Crystal & Space group & Theory & Remark & Result \\
\hline
tetragonal Pt2P & P4/nmm, tetragonal & SevenNet-l3i5 (machine-learned potential) & doubtful: it relaxed to a cell whose proportions differ from the given one's by over 8% & unit-cell volume (6 atoms) 96.73 Å³ \\
triclinic GdAg7V8O8F32 & P1, triclinic & r²SCAN & - & conventional cell volume (Z = 1) 722.4 Å³; volume per atom 12.90 Å³ \\
pyrite-type RuS2 & - & r²SCAN & - & cell volume (12 atoms) 178.6 Å³; volume per atom 14.89 Å³ \\
Pt2ZnGa2Ge & Pnma & r²SCAN & - & unit-cell volume 417.1 Å³; number of atoms in the cell 24 \\
rhombohedral Bi17Te2 & R-3m, rhombohedral & r2SCAN+rVV10 & - & unit cell volume (hexagonal axes, 57 atoms) 2006 Å³; volume per atom 35.19 Å³ \\
hexagonal W2MoSnS8 & P-6m2, hexagonal & rev-vdW-DF2 & - & volume of the conventional unit cell (12 atoms) 228.5 Å³ \\
rhombohedral Li2TlAsBr6 & R-3, rhombohedral & GAM & - & conventional cell volume (hexagonal axes) 1006 Å³; number of formula units Z 3 \\
Li2MgCdSb2 & P-4m2 & SG4 & - & unit cell volume (6 atoms) 144.2 Å³; volume per atom 24.03 Å³ \\